First-principles data

r2SCAN meta-GGA run on Sr3Rh4Sn4 (I-43m), neutral Sn vacancy finished: change of the net moment by a vacancy = 0.00 μB
r2SCAN meta-GGA run on tetragonal BaCa2LaAu (#123) finished: daylight through a 10 nm film = 41 %, width of hyperbolic range = 0.00 eV, mean interband ε2 from 800 to 2500 nm = 28
r2SCAN shifted to the HSE06 gap run on monoclinic LiAgPu2Se4 (#10) finished: refractive index at long wavelengths = 2.67, electronic permittivity = 7.12, refractive index at 589 nm = 3.15, birefringence at long wavelengths = 0.297, birefringence at 589 nm = 0.638, onset of direct absorption at 1 per μm = 2.12 eV
r2SCAN meta-GGA run on tetragonal MgAu3 (#139) finished: mean Bader charge (Mg) = 1.65 e, mean Bader charge (Au) = -0.55 e
r2SCAN meta-GGA run on orthorhombic Mg5RhPt6 (#71) finished: nearest neighbours (Mg–Pt) = 2.68 Å, nearest neighbours (Mg–Rh) = 2.76 Å
r2SCAN meta-GGA run on Pb6O(BO3)3F (Pbcm) finished: field gradient Vzz (F) = -3.83 ×10²¹ V/m², field gradient's asymmetry (F) = 0.25
rev-vdW-DF2 run on rhombohedral LiTlO (#166) finished: calculated band gap = 1.64 eV
r2SCAN meta-GGA run on trigonal LiRuF6 (#149), +2.4% biaxial strain in the (0001) plane, other dimensions held finished: lowest optical phonon at the zone centre (negative if imaginary) = 121.0 cm⁻¹
r2SCAN+rVV10 with HSE06 band edges run on orthorhombic CoAsS(010) with a cubic RbF(100) overlayer finished: valence offset (film less substrate) = -1.45 eV, conduction offset (film less substrate) = 4.50 eV
SevenNet-l3i5 (machine-learned potential) run on rhombohedral LaPdAuAg (#160) finished: bulk modulus = 83 GPa
HSE06 hybrid DFT run on trigonal Mg3Ta6O11 (0001) (#164), Mg termination above Mg and 3 O, from the bulk band edges finished: surface electron affinity = 2.64 eV
r2SCAN+U run on rhombohedral FeSO3 (ferrous sulfite) (#148) finished: net moment = 0.00 μB/atom
r2SCAN meta-GGA run on TiRuSn (Pnma) finished: states at the Fermi level = 0.43 per eV per atom
r2SCAN meta-GGA run on hexagonal U2ReSi3 (#194) finished: volume = 16.7 Å³/atom
r2SCAN meta-GGA run on monoclinic Bi2(SeO3)2(SeO4) (#15), (100)-oriented surface, O termination above O and Bi, from the bulk band edges finished: surface electron affinity = 3.29 eV
r2SCAN+rVV10 run on monoclinic K3LaAc2Te6 (#12) finished: energy above hull = 2 meV/atom, cohesive energy = 4.23 eV/atom, density = 5.11 g/cm³, formation energy with spin-orbit coupling = -1.746 eV/atom
r2SCAN meta-GGA run on cubic Ti3TaN (111) (#221), a half layer of N termination above Ti3Ta finished: tensile surface stress averaged over directions = -1.2 N/m
HSE06 hybrid DFT run on hexagonal ZrWN2 (#174) (remark: doubtful: it includes the strain energy of another functional's geometry) finished: energy of formation = -1.04 eV/atom
rVV10 run on ZrS2Br2 (C2/m), sheet, 3 layers finished: cleavage energy = 0.29 J/m2
r2SCAN meta-GGA run on trigonal MnCo2 (#164) finished: field gradient Vzz (Mn) = 0.99 ×10²¹ V/m², field gradient's asymmetry (Mn) = 0.00, quadrupole coupling size (Mn) = 7.93 MHz, highest NQR line (Mn) = 2.38 MHz, field gradient Vzz (Co) = 1.53 ×10²¹ V/m², field gradient's asymmetry (Co) = 0.00
HSEsol run on trigonal Al8P7As (#156), on the lattice of Ga8P7As finished: calculated smallest direct gap = 2.852 eV
r2SCAN+rVV10 run on trigonal Cr2Mn (10-11) (#164) finished: work function = 3.79 eV
r2SCAN+rVV10 shifted to the HSE06 gap run on KLaSiTe4 (P21) finished: calculated onset above band gap = 0.20 eV, onset of direct absorption at 10 per μm = 2.73 eV, direct absorption at 589 nm = 0.44 per μm, efficiency of an ideal solar cell 0.5 μm thick by direct absorption = 18.4 %
r2SCAN+rVV10 run on TlGa2I3 (P21/m), (10-2) surface finished: surface energy = 0.26 J/m2
r2SCAN meta-GGA run on monoclinic La4PdGa (#15) finished: volume = 29.3 Å³/atom
HSE06 hybrid DFT run on cubic yttrium(III) oxide, nearest-neighbor Zr_Y–V_Y pair (remark: the host may rearrange around Zr_Y–v_Y(+1)) finished: metastable transition level above valence band (+1/0) = 1.86 eV, metastable transition level below conduction band (+1/0) = 3.80 eV
r2SCAN+rVV10 run on Tl3AcNp2Te6 (C2/m) finished: volume = 37.1 Å³/atom
r2SCAN meta-GGA run on Ga5Al2 (P4/mbm) finished: interband ε2 (3 eV) = 7.3, interband ε2 (5 eV) = 1.4
r2SCAN meta-GGA run on monoclinic Pd3Pt7 (#12) finished: net spin moment (with spin-orbit coupling) = 0.00 μB per formula unit
r2SCAN+SOC run on MnRu2Zn (Fm-3m) (remark: not the ground state; doubtful) finished: density of states within about 0.2 eV of the Fermi level = 0.807 states/eV per atom, largest spin moment on one atom = 3.300 μB, largest orbital moment on one atom, in size = 0.050 μB
r2SCAN meta-GGA run on Tc2Al (I4/mmm) finished: resistivity at 300 K of a square wire 8 nm wide in r2SCAN, with any correction for spin-orbit coupling = 25.2 μΩ cm, Drude lifetime of the electrons at 300 K in r2SCAN, with any correction for spin-orbit coupling = 14.0 fs, phonon-limited resistivity at 77 K by Ziman's formula in r2SCAN, with any correction for spin-orbit coupling = 1.53 μΩ cm, plasma energy in r2SCAN, with any correction for spin-orbit coupling = 4.96 eV, rise of the phonon-limited resistivity with temperature at 300 K in r2SCAN, with any correction for spin-orbit coupling = 0.389 % per K, ratio of the highest to the lowest resistivity by direction in r2SCAN, with any correction for spin-orbit coupling = 1.71
r2SCAN meta-GGA run on monoclinic KGaP2O7 (#14) finished: electron mass (along b) = 0.46 m_e, electron mass (at 10° from [10−1]) = 0.53 m_e, electron mass (at 16° from [101]) = 0.55 m_e